Compound  Symmetry  System  lab value  Method  Result
tetragonal Hf3Ge2  P4/mbm, No. 127  Nb_{Hf} defect (4-fold site), 1-in-18 replacement  -  PET-OMat-S (machine-learned potential)  ΔE_sub 0.06 eV
cubic MoPbSr2O6  Fm-3m, No. 225  -  -  DFT-PBEsol  harmonic mean of the directional hole effective masses 0.285 m_e
trigonal Ga2PdNi2  P3m1, No. 156  -  -  DFT-PBE  calculated density 8.40 g cm⁻³; decomposition energy (negative if stable) 106 meV per atom; energy of cohesion 4.05 eV/atom; DOS at the Fermi level 0.46 per eV per atom
hexagonal SnTi2  P63/mmc, No. 194  -  -  r2SCAN+rVV10  bandwidth of hyperbolic dispersion 0.00 eV; chroma C* 7; L* value 77; a* value -2; b* 6; smallest principal plasma frequency ħω_p 1.30 eV
hexagonal BaLiP  P63/mmc, No. 194  -  -  r2SCAN, of the electrons alone, at long wavelengths  birefringence 0.217; RI 2.732
orthorhombic GaInP2 (100) surface  Pmn21, No. 31  8.0 Å slab  -  CHGNet 0.3.0 (machine-learned potential)  surface energy per unit area 0.26 J/m²
BiCl3  Pnma  -  BiCl3 (phase not stated): formation enthalpy = -379.1 kJ/mol (298 K)  r2SCAN+D4  formation energy -1.20 eV/atom
rhombohedral In2ScYN4  R3m, No. 160  -  -  vdW-DF-cx  formation energy -1.13 eV/atom
rhombohedral AlInO3  R3m, No. 160  -  -  PW91  lowest optical phonon frequency at Γ (imaginary shown as negative) 177.6 1/cm
tetragonal Al2YLuO6  P4/mmm, No. 123  -  -  HSE06@PBE  calculated lowest direct band-gap energy E_dir 5.516 eV
cubic AlCu2Pt  Fm-3m, No. 225  -  -  EAM (force field)  lowest optical phonon frequency at Γ (imaginary shown as negative) 159.1 1/cm
OsS2  P42/mnm  -  -  PW91  mean density of states in a window of roughly ±0.2 eV centred on E_F 0.292 states/eV per atom